Simulation summary

We ran r²SCAN+rVV10 on CuZn(110) on AlN(11−20) (wurtzite structure) and found that its metal–substrate distance is 2.11 Å.